r2SCAN gives LaPdCuGe2 (I-4m2) a ρ (I ∥ a) at 300 K of 21 μΩ-cm and a ρ (I ∥ c) at 300 K of 11 μΩ-cm. r2SCAN gives C40 TiSi2 (P6_222) a ρ (I ∥ a) at 300 K of 12 μΩ-cm and a ρ (I ∥ c) at 300 K of 18 μΩ-cm. As measured, TiSi2 (C54, Fddd) has a resistivity of 18 μΩ cm. As measured, TiSi2 (orthorhombic, Fddd) has a resistivity of 16.9 μΩ cm. r2SCAN gives Ga3Rh (Cmcm) a ρ (I ∥ a) at 300 K of 53 μΩ-cm, a b-axis resistivity at 300 K of 29 μΩ-cm and a ρ (I ∥ c) at 300 K of 28 μΩ-cm. r2SCAN predicts that CdI2-type NiTe2 has a ρ (I ∥ a) at 300 K of 25 μΩ-cm and a ρ (I ∥ c) at 300 K of 27 μΩ-cm. r2SCAN predicts that SnAg3 (Imm2) has a ρ (I ∥ a) at 300 K of 9.2 μΩ-cm, a b-axis resistivity at 300 K of 9.9 μΩ-cm and a ρ (I ∥ c) at 300 K of 9.0 μΩ-cm. In experiments on SnAg3 (Cu3Ti type (oP8), Pmmn), the resistivity is 12.5 μΩ cm. PBEsol predicts that Zn3Rh4Mn (Pmmm) has a ρ (I ∥ a) at 300 K of 9.6 μΩ-cm, a b-axis resistivity at 300 K of 13 μΩ-cm and a ρ (I ∥ c) at 300 K of 19 μΩ-cm. r2SCAN predicts that In3Se2 (R-3m) has a ρ (I ∥ a) at 300 K of 42 μΩ-cm and a ρ (I ∥ c) at 300 K of 45 μΩ-cm. r2SCAN gives B19 IrW a ρ (I ∥ a) at 300 K of 12 μΩ-cm, a b-axis resistivity at 300 K of 12 μΩ-cm and a ρ (I ∥ c) at 300 K of 12 μΩ-cm.